DFT results

Calculations on orthorhombic NiBeSi (Pnma, #62) with r²SCAN yield a cell volume V (12 atoms) of 121.4 Å³.

Calculations on tetragonal TiCd (P4/nmm, #129) with r²SCAN yield a cell volume V (4 atoms) of 75.05 Å³ and a volume per atom of 18.76 Å³.

Calculations on cubic VMnSi2 (F-43m, #216) with MACE-MPA-0 (machine-learned potential) yield a cell volume V (16 atoms) of 186.7 Å³ and a volume per atom of 11.67 Å³.

With r²SCAN, we obtain for cubic VIrAl2 (Fm-3m, #225) a cell volume V (16 atoms) of 223.5 Å³.

With LAK, we obtain for CsCl-type RbBr (Pm-3m) a cell volume V (2 atoms) of 69.81 Å³ and a volume per atom of 34.91 Å³.

Calculations on cubic TlYSe2 (Fd-3m, #227) with HSE06+D3 yield a cell volume V of 1763 Å³ and a number of atoms in the cell of 64.

With r²SCAN, we obtain for tetragonal Sr3Ga2O5Se (P4/mmm, #123) a cell volume V (Z = 1) of 166.4 Å³.

Calculations on NiAs-type CuSn with PET-OMat-S (machine-learned potential) yield a cell volume V of 77.62 Å³ and a number of formula units Z of 2.

Calculations on monoclinic KLiZnO2 (C2/m, #12) with r²SCAN yield a cell volume V of 254.1 Å³, a number of formula units Z of 4 and a volume per atom of 12.71 Å³.

Calculations on triclinic CsCa7W8O31F (P1, #1) with r2SCANh yield a cell volume V (Z = 1) of 654.7 Å³ and a volume per atom of 13.64 Å³.

With GGA-PBE, we obtain for Cu3Al (P-3m1) a cell volume V of 51.36 Å³ and a number of atoms in the cell of 4.

With r2SCAN+D4, we obtain for rhombohedral NaN3 (R-3m, #166) a cell volume V (hexagonal axes) of 168.0 Å³ and a number of formula units Z of 3.

Calculations on rock-salt TaC (Fm-3m) with r²SCAN yield a cell volume V of 89.19 Å³, a number of formula units Z of 4 and a volume per atom of 11.15 Å³.

With r²SCAN, we obtain for cubic Si3(BO3)4 (I-43d, #220) a cell volume V of 1053 Å³ and a number of atoms in the cell of 76.

Calculations on orthorhombic Sr3Pd2Cu (Pnma, #62) with r²SCAN yield a cell volume V (Z = 4) of 667.0 Å³ and a volume per atom of 27.79 Å³.

Calculations on anti-rutile Ti2N with r2SCAN-L yield a cell volume V of 73.99 Å³, a number of formula units Z of 2 and a volume per atom of 12.33 Å³.